r2SCAN+rVV10 predicts that Ni₃RuY₄ (P4/mmm) has a volume of the unit cell (8 atoms) of 151.9 Å³. HSE12s+SOC predicts that HfZr3Ir4Sb4 (P-42m) has a volume of the unit cell of 254.4 Å³ and a number of formula units Z of 1. LDA gives ordered Rb₀.₅Li₀.₅O (P6₃/mmc) a volume of the unit cell (8 atoms) of 105.4 Å³ and a volume per atom of 13.17 Å³. PBEsol gives CaIn₂O₄ (Cmcm) a volume of the unit cell (28 atoms) of 352.4 Å³. PBE predicts that Cs2NiAuF6 (Fm-3m) has a volume of the unit cell of 680.5 Å³, a number of formula units Z of 4 and a volume per atom of 17.01 Å³. r2SCAN+rVV10 predicts that Fr2SrCdAt6 (P21/c) has a volume of the unit cell of 1887 Å³, a number of formula units Z of 4 and a volume per atom of 47.18 Å³. r2SCAN predicts that BaN₄WZr (I4̄) has a volume of the unit cell (14 atoms) of 285.0 Å³ and a volume per atom of 20.36 Å³. PBEsol predicts that rutile-type F₂V has a volume of the unit cell of 72.77 Å³ and a number of atoms in the cell of 6. r2SCAN gives RbGaS2 (C2/c) a volume of the unit cell (16 atoms) of 461.6 Å³. PBEsol predicts that N₅NbTi₂Zr₂ (C2/m) has a volume of the unit cell of 211.3 Å³ and a number of atoms in the cell of 20. r2SCAN+rVV10 gives Au2In2TeSe3 (C2) a volume of the unit cell (16 atoms) of 443.4 Å³. PET-OMat-S (machine-learned potential) gives YFeNiSi2 (I-4m2) a volume of the unit cell (Z = 2) of 148.0 Å³ and a volume per atom of 14.80 Å³. r2SCAN+rVV10 gives B2As3S2 (P3) a volume of the unit cell (28 atoms) of 546.8 Å³. HSE06 predicts that Cs₂I₆KLa (Fm3̄m) has a volume of the unit cell (40 atoms) of 2213 Å³ and a volume per atom of 55.33 Å³. HSE06 gives Al₃PtTa₂ (P3m1) a volume of the unit cell of 99.12 Å³ and a number of formula units Z of 1. PBE+D3(BJ) predicts that NaS (F4̄3m) has a volume of the unit cell of 242.7 Å³ and a number of atoms in the cell of 8. vdW-DF3-opt1 predicts that Cd₃Mg₂S₆Zn (P4̄m2) has a volume of the unit cell (Z = 1) of 277.0 Å³. LDA+U gives AuCuO₄Rb₂ (Amm2) a volume of the unit cell (Z = 2) of 305.7 Å³. HSE06 gives Li2AuP (Pnma) a volume of the unit cell (Z = 4) of 283.8 Å³. r2SCAN+rVV10 predicts that Sc2ClF5 (Amm2) has a volume of the unit cell (Z = 2) of 292.2 Å³ and a volume per atom of 18.26 Å³. HSE06 predicts that InGa6P5As2 (R3m) has a volume of the unit cell (hexagonal axes, 42 atoms) of 917.0 Å³ and a volume per atom of 21.83 Å³. PET-MAD-S 1.6 (machine-learned potential) gives Sc3InN4 (C2/c) a volume of the unit cell of 372.8 Å³, a number of atoms in the cell of 32 and a volume per atom of 11.65 Å³. PBEsol gives B₂GaSb₃ (P3m1) a volume of the unit cell (6 atoms) of 126.0 Å³. rev-vdW-DF2 predicts that Ge2O3H2 (R-3) has a volume of the unit cell (hexagonal axes) of 1136 Å³ and a number of atoms in the cell of 84. HSE06+D3 predicts that Cl₂Cr (Cmc2₁) (remark: not the ground state) has a volume of the unit cell of 284.3 Å³ and a number of formula units Z of 4. r2SCAN predicts that Zn8TeSe2S5 (C2) has a volume of the unit cell of 682.2 Å³ and a number of formula units Z of 2. PBE+D3 predicts that skutterudite CoP₃ has a volume of the unit cell (32 atoms) of 445.8 Å³. r2SCANh predicts that Ag₇CuN₁₆P₈ (P4̄) has a volume of the unit cell of 346.2 Å³ and a number of formula units Z of 1. MACE-MPA-0 (machine-learned potential) gives O₅SSn (Pnma) a volume of the unit cell (Z = 4) of 444.3 Å³. SCAN gives B1 OZn a volume of the unit cell (Z = 4) of 77.71 Å³ and a volume per atom of 9.714 Å³. r2SCAN gives ThCu2 (P6/mmm) a volume of the unit cell of 57.51 Å³ and a number of atoms in the cell of 3. r2SCAN predicts that In₆Nb₃Rh₄Sc₃ (Amm2) has a volume of the unit cell of 606.6 Å³ and a number of formula units Z of 2.